Computed values

Task: estimate the r²SCAN+rVV10 result for rhombohedral InS (R3m, rhombohedral).
Answer: C_v(50 K) 20.4 J/(mol K), C_v(100 K) 34.4 J/(mol K), C_v(200 K) 44.6 J/(mol K), C_v(298 K) 47.4 J/(mol K), C_v(600 K) 49.2 J/(mol K) and C_v(1000 K) 49.6 J/(mol K)
Experimentally, InS (Pnnm) has a heat capacity of 49.5 J/(mol K).

Q: What does r2SCAN give for BiRhO3 (R3c)?
A: The C_v(50 K) is 20.0 J/(mol K), the C_v(100 K) is 44.0 J/(mol K), the C_v(200 K) is 81.5 J/(mol K), the C_v(298 K) is 100.0 J/(mol K), the C_v(600 K) is 117.5 J/(mol K) and the C_v(1000 K) is 122.0 J/(mol K).

Q: What does r2SCAN give for CaCu5-type Cu₅Sr?
A: The C_v(50 K) is 51.0 J/(mol K), the C_v(100 K) is 106.2 J/(mol K), the C_v(200 K) is 136.2 J/(mol K), the C_v(298 K) is 143.4 J/(mol K), the C_v(600 K) is 148.2 J/(mol K) and the C_v(1000 K) is 148.8 J/(mol K).

Task: estimate the r2SCAN result for tetragonal GaPd₂Hf₂Sb (I-42d, tetragonal).
Answer: C_v(50 K) 48.6 J/(mol K), C_v(100 K) 105.0 J/(mol K), C_v(200 K) 136.2 J/(mol K), C_v(298 K) 143.4 J/(mol K), C_v(600 K) 148.2 J/(mol K) and C_v(1000 K) 148.8 J/(mol K)

Task: estimate the r2SCAN result for Sr3B2S6 (C2/c).
Answer: C_v(50 K) 70 J/(mol K), C_v(100 K) 143 J/(mol K), C_v(200 K) 202 J/(mol K), C_v(298 K) 229 J/(mol K), C_v(600 K) 260 J/(mol K) and C_v(1000 K) 268 J/(mol K)

Task: estimate the r²SCAN+rVV10 result for orthorhombic GaScSr₂Se₅ (Cmc2₁, orthorhombic).
Answer: C_v(50 K) 83.7 J/(mol K), C_v(100 K) 159.3 J/(mol K), C_v(200 K) 203.4 J/(mol K), C_v(298 K) 214.2 J/(mol K), C_v(600 K) 222.3 J/(mol K) and C_v(1000 K) 223.2 J/(mol K)

Task: estimate the r²SCAN+rVV10 result for orthorhombic MgSb (Pbca, orthorhombic).
Answer: C_v(50 K) 17.8 J/(mol K), C_v(100 K) 33.2 J/(mol K), C_v(200 K) 44.2 J/(mol K), C_v(298 K) 47.2 J/(mol K), C_v(600 K) 49.2 J/(mol K) and C_v(1000 K) 49.6 J/(mol K)

Q: What does r2SCAN give for tetragonal UCuBa₂O₆ (I4/m, tetragonal)?
A: The C_v(50 K) is 57 J/(mol K), the C_v(100 K) is 118 J/(mol K), the C_v(200 K) is 184 J/(mol K), the C_v(298 K) is 212 J/(mol K), the C_v(600 K) is 238 J/(mol K) and the C_v(1000 K) is 245 J/(mol K).

Task: estimate the r2SCAN result for tetragonal AlYb₂Si₂ (P4/mbm, tetragonal).
Answer: C_v(50 K) 33.5 J/(mol K), C_v(100 K) 72.0 J/(mol K), C_v(200 K) 105.0 J/(mol K), C_v(298 K) 115.0 J/(mol K), C_v(600 K) 122.0 J/(mol K) and C_v(1000 K) 124.0 J/(mol K)

Q: What does r²SCAN+rVV10 give for C6H14N4 (C2/c)?
A: The C_v(50 K) is 50 J/(mol K), the C_v(100 K) is 101 J/(mol K), the C_v(200 K) is 158 J/(mol K), the C_v(298 K) is 204 J/(mol K), the C_v(600 K) is 334 J/(mol K) and the C_v(1000 K) is 439 J/(mol K).

Q: What does r2SCAN give for trigonal Pt₂AgSe₃ (P-3m1, trigonal)?
A: The C_v(50 K) is 54.6 J/(mol K), the C_v(100 K) is 103.8 J/(mol K), the C_v(200 K) is 135.0 J/(mol K), the C_v(298 K) is 142.8 J/(mol K), the C_v(600 K) is 147.6 J/(mol K) and the C_v(1000 K) is 148.8 J/(mol K).

Task: estimate the r2SCAN result for triclinic PbLiP₃O₉ (P-1, triclinic).
Answer: C_v(50 K) 49 J/(mol K), C_v(100 K) 102 J/(mol K), C_v(200 K) 179 J/(mol K), C_v(298 K) 227 J/(mol K), C_v(600 K) 300 J/(mol K) and C_v(1000 K) 328 J/(mol K)